{"compound": "Al3Na4Si3O12Cl", "space_group": "P6_3", "method": "DFT-r2SCAN", "algebraically smallest principal piezoelectric strain constant under a polar-axis field [pC/N]": -1.8, "highest piezoelectric coupling k² for thickness-shear vibration [%]": 2.1, "maximum e31,f [C m⁻²]": 0.26, "maximum energy harvesting figure of merit e31,f²/ε [GPa]": 1.8}
{"compound": "Li7Sn2", "space_group": "Cmmm", "method": "DFT-r2SCAN", "solar-weighted absorptance of a planar surface [%]": 52, "−Re(ε)/Im(ε) at a wavelength of 555 nm": 0.00, "reflectivity at 555 nm [%]": 53, "visible light transmittance of a film 10 nm thick [%]": 23, "difference in %R between polarizations (λ = 555 nm) [points]": 11, "median-to-maximum ratio of the plasma frequencies along the three principal axes": 0.64}
{"compound": "Be2TaB2", "space_group": "I4/mmm", "system": "compare: mixture", "method": "DFT-PBEsol", "GGA-PBEsol atomic volume [Å³ per atom]": 8.50, "PBEsol formation enthalpy ΔHf at 0 K [eV per atom]": -0.436}
{"compound": "ScSbSeTe2", "space_group": "R3m", "system": "atomically thin sheet, layer number N = 1", "method": "PET-MAD-S 1.6+D3(BJ) (machine-learned potential)", "cleaving energy [J m⁻²]": 0.4}
{"compound": "MoAgIrRu", "space_group": "P3m1", "method": "DFT-PBE", "average volume per atom [Å³ per atom]": 15}
{"compound": "CsHfO5H5", "space_group": "P-1", "method": "DFT-HSE06", "calculated band gap [eV]": 6.4}
{"compound": "NbLiN2", "space_group": "I4_1md", "method": "DFT-HSE06", "calculated band gap [eV]": 1.8}
{"compound": "AgCu2TaSe4", "space_group": "P-42m", "method": "r²SCAN+rVV10", "total magnetic moment per atom [μB/atom]": 0.0}